{"compound": "CdBi₂HfO₆", "space_group": "R3, no. 146", "method": "LDA", "calculated band gap [eV]": 2.9}